Calculated properties

Compound  Symmetry  Case  Theory  Remark  Result
AgGeF6  C2/m  -  r2SCAN+rVV10 shifted to the HSE06 gap  -  long-wavelength refractive index 1.57; optical dielectric constant 2.48; refractive index at a wavelength of 589 nm 1.62; Δn (long-wavelength limit) 0.174; double refraction for 589 nm light 0.212; direct absorption onset at α = 1 μm⁻¹ 3.25 eV
GeMg$_6$O$_8$  Fm-3m  O self-interstitial (O$_{\mathrm{i}}$)  r2SCAN with HSE06 band edges  -  emission bandwidth at 300 K for hole capture by a center of charge -1 0.97 eV
NiAs$_2$/6H-SiC(0001) stack  -  -  r2SCAN with HSE06 band edges  this method failed its lab check  n-type Schottky barrier height 0.92 eV; p-type Schottky barrier height 1.99 eV
SmBiV2W2O12  P21  -  r2SCAN+U  -  bulk elastic modulus 144 GPa
hexagonal WN(10-10)/AlB2-type YSi$_2$(11-20), coincidence cell 3  -  -  r2SCAN+rVV10  -  ideal work of separation 1.46 J/m²; minimum interfacial distance 1.80 Å; contact potential difference Φ(WN) − Φ(YSi$_2$) 1.35 eV
potassium thallium fluoride KTlF$_4$  P3$_1$  -  r2SCAN + SOC  -  r²SCAN energy gap with spin-orbit interaction 3.13 eV
CdCu$_2$GeS$_2$Se$_2$  Fmm2  biaxial ε$_∥$ = -2.4%, (001) plane  DFT-HSE06  without LO-TO splitting  top zone-centre optical mode 368 cm⁻¹
Sc2Ni3CuSi4  P-4m2  -  DFT-r2SCAN  -  main component V$_{zz}$ of the EFG tensor at Sc 2.00 ×10²¹ V/m²; electric field gradient asymmetry η at the scandium nucleus 0.13; Sc quadrupolar coupling constant C$_Q$ (absolute value) 10.6 MHz; highest Sc NQR frequency 2.28 MHz; main component V$_{zz}$ of the EFG tensor at Cu 0.57 ×10²¹ V/m²; electric field gradient asymmetry η at the copper nucleus 0.00
C$_5$H$_5$N$_2$NaO$_4$  P-1  -  r2SCAN+rVV10  -  density of states effective mass of holes 4.3 m0; 300 K effective density of valence-band states N$_V$ 2.2e+20 cm⁻³; splitting of the top two valence bands 0.06 eV
BaNiO3-type BaS$_3$Ti  -  -  DFT-r2SCAN  -  real permittivity ε′ at 633 nm 9.1; imaginary dielectric function ε$_2$(633 nm) 7.7
iron palladium telluride FePd$_5$Te  P4/mmm  -  DFT-r2SCAN  -  d ln μ/d ln V of the magnetic moment μ 0.29; B 146 GPa
Cu$_2$NiO$_5$Si  C2/m  -  DFT-HSE06  -  optical dielectric constant 3.63; refractive index 1.90; refractive index anisotropy (Δn) 0.082; below-gap reflectance 0.097; electronic dipole polarizability 11.3 Å³ per formula unit
a-SiO$_x$N$_y$ (O:N = 50:50)  -  -  r2SCAN+rVV10  a learned potential made the glass; this method failed its lab check; its conductivities tend to be low  AF thermal conductivity at 600 K 1.43 W m-1 K-1
O$_6$Si$_2$TlY  C2/c  -  DFT-r2SCAN  -  density of states effective mass for electrons 2.0 m0; 300 K effective density of conduction-band states N$_C$ 7e+19 cm⁻³; gap to the next-higher conduction band 0.03 eV; hole eff. mass 1.8 m0; density of states effective mass of holes 3.9 m0; 300 K effective density of valence-band states N$_V$ 2e+20 cm⁻³
intermetallic Hf$_3$Nb$_3$Pd$_2$  Immm  -  SevenNet-l3i5 (machine-learned potential)  -  Debye temperature Θ$_D$ from the average sound velocity 177.1 K
film of Hf(0001) on La$_2$O$_3$(0001)  -  -  r2SCAN+rVV10  this method failed a lab check: a work of adhesion's change between two substrates  ideal work of separation 1.74 J/m²; effective work of adhesion min(W$_{sep}$, 2γ_metal) 1.74 J/m²; Young's contact angle 101 deg
GeSi$_3$Sn$_2$  P3m1  -  DFT-HSE06  -  second-order elastic constant C$_{33}$ 150.2 GPa; second-order elastic constant C$_{44}$ 42.37 GPa; Poisson's ratio from the Hill-averaged bulk and shear moduli 0.223; calculated Vickers hardness (empirical relation) 7.137 GPa; longitudinal wave speed c$_L$ in a polycrystal 5.527 km s⁻¹; isotropic aggregate V$_S$ 3.302 km s⁻¹
Ge$_3$NiO$_{24}$Sr$_4$Te$_4$  P312  -  DFT-HSE06  -  computed VBM–CBM gap 3.8 eV
cubic LaB$_6$(111)/trigonal Ti$_6$O(0001)  -  -  r2SCAN+rVV10  -  ideal work of separation 4.00 J/m²; minimum interfacial distance 2.39 Å; contact potential difference Φ(LaB$_6$) − Φ(Ti$_6$O) -0.776 eV
indium gallium aluminum selenide In$_2$GaAlSe$_6$  C2/c  (110)-oriented surface, slab thickness = 8.7 Å  DFT-PBEsol  -  valence band maximum below the vacuum level 5.8 eV
HgSiN2  Pna21  -  DFT-HSE06  -  computed minimum direct band gap 2.17 eV; crystallographic density D$_x$ 8.79 g/cm3; signed distance to the hull of all other phases (positive above) 449 meV/atom
sodium nickel ruthenium oxide Na$_3$Ni$_2$RuO$_6$  C2/m  -  r2SCAN+U  -  first-neighbor distance r(Ru–O) 1.97 Å; first-neighbor distance r(Ni–O) 2.09 Å; first-neighbor distance r(Na–O) 2.32 Å
ordered Bi$_2$Te$_{1.5}$Se$_{1.5}$  Cm  -  r2SCAN+rVV10  -  in-plane m$_e$* 0.12 m0; density of states effective mass for electrons 0.16 m0; 300 K effective density of conduction-band states N$_C$ 1.6e+18 cm⁻³; gap to the next-higher conduction band 0.56 eV; hole eff. mass 0.25 m0; intralayer hole effective mass 0.23 m0
body-centered tetragonal In(110)/monoclinic HfO$_2$(11-1), coincidence cell 2  -  -  r2SCAN+rVV10  this method failed a lab check: work of separation  ideal work of separation 0.600 J/m²
intermetallic AlSn$_4$  P2/c  -  DFT-r2SCAN  -  volume 26 Å^3/atom
Se$_2$SiSr$_2$Te$_2$  P2$_1$/m  -  DFT-r2SCAN  -  crystallographic density D$_x$ 4.72 g/cm3; signed distance to the hull of all other phases (positive above) 2 meV/atom; E$_{coh}$ 3.96 eV per atom
tantalum copper germanide TaCuGe  Pnma  -  DFT-r2SCAN  -  44 component of the elastic stiffness tensor in Voigt notation 93.9 GPa; 55 component of the elastic stiffness tensor in Voigt notation 76.2 GPa; 66 component of the elastic stiffness tensor in Voigt notation 104 GPa
K$_2$S$_7$Sb$_4$  C2/c  evaluated at temperature T = 300 K  r2SCAN+rVV10  -  median phonon MFP for thermal transport 13 nm; median phonon group velocity (heat-carrying modes) 1.4 km s⁻¹; median relaxation time of heat-carrying phonons 8.2 ps
magnesium iron fluoride MgFeF$_4$  Cmmm  -  r2SCAN+U shifted to the HSE06 gap  -  direct absorption onset at α = 1 μm⁻¹ 4.95 eV; computed excess of the optical onset over the energy gap 1.07 eV; direct absorption onset at α = 10 μm⁻¹ 8.51 eV; α$_{direct}$ at λ = 589 nm 0.00 per μm; ideal solar cell efficiency for a 0.5 μm thick absorber with direct absorption only 0.0 %
Fe2Co4AlGa  P4/mmm  1 + 1 superlattice  MACE-MPA-0 (machine-learned potential)  -  formation energy per atom -0.3 eV per atom
C$_2$Hf$_4$N$_3$Ti  Immm  -  DFT-r2SCAN  -  formation energy per atom -1.6 eV per atom
GaO$_6$ScTe  P-31c  evaluated at temperature T = 300 K  DFT-r2SCAN  -  phonon frequency below which 50% of the heat is carried 80 cm⁻¹; phonon frequency below which 90% of the heat is carried 215 cm⁻¹